compound & space group & method & result \\
\hline
InGa2N3 & Cmc21 & r2SCAN + SOC & undoped carriers of each sign (900 K) 8.1e+15 per cm³ \\
Bi3CuS5 & C2/m & HSE06 + SOC & undoped carriers of each sign (300 K) 1.5e+16 per cm³; undoped carriers of each sign (600 K) 1.4e+18 per cm³; undoped carriers of each sign (900 K) 8.8e+18 per cm³ \\